DFT results

When trigonal NaLiCrCl6 in P312, #149 is calculated with r2SCAN+U, the electronic DOS at the Fermi energy is 0.60 per eV per atom.

When orthorhombic In3Ga8Sn3 in Immm, #71 is calculated with r²SCAN, the electronic DOS at the Fermi energy is 0.41 per eV per atom.

When monoclinic Sr2Ag2Ga in C2/m, #12 is calculated with r²SCAN, the electronic DOS at the Fermi energy is 0.63 per eV per atom.

We ran r²SCAN on tetragonal BaIn2Al2 in I4/mmm, #139 and found that its electronic DOS at the Fermi energy is 0.20 per eV per atom.

We ran r²SCAN on orthorhombic SrRh2Ga2 in Fddd, #70 and found that its electronic DOS at the Fermi energy is 0.017 per eV per atom.

When cubic Mg2RhIr in Fm-3m, #225 is calculated with r²SCAN, the electronic DOS at the Fermi energy is 0.56 per eV per atom.

We ran r²SCAN on hexagonal ZnGa6Al2 in P-6m2, #187 and found that its electronic DOS at the Fermi energy is 0.39 per eV per atom.

When monoclinic CaCu2GaF8 in C2/m, #12 is calculated with r2SCAN+U, the electronic DOS at the Fermi energy is 0.50 per eV per atom.